First-principles data

According to DFT-r2SCAN, PtAu2 [C2/m, monoclinic] has a volume of the conventional unit cell (Z = 4) of 200.8 Å³. According to PET-OMat-S+D3(BJ) (machine-learned potential), R-niobium pentoxide has a volume of the unit cell of 202.6 Å³ and a number of atoms in the cell of 14. At the DFT-r2SCAN level, KNaS [P-43m] shows a conventional cell volume of 338.4 Å³ and a number of formula units Z of 4. At the PET-MAD-S 1.6 (machine-learned potential) level, ordered Al0.25In0.75N [Pm-3m, cubic] shows a cell volume V (8 atoms) of 93.25 Å³ and a volume per atom of 11.66 Å³. According to r²SCAN+rVV10, Fr2NaTbBr6 [Fm-3m, cubic] has a unit cell volume (40 atoms) of 1432 Å³. At the DFT-PBEsol level, La2RuGaSb [P4/mmm, tetragonal] shows a cell volume V of 135.6 Å³ and a number of formula units Z of 1. At the r²SCAN+SOC level, Zr2CN [I4_1/amd, tetragonal] shows a unit-cell volume of 201.0 Å³ and a number of atoms in the cell of 16. According to r²SCAN+rVV10, KLi2ZrP2 [P-3m1, trigonal] has a volume of the conventional unit cell (Z = 2) of 274.3 Å³.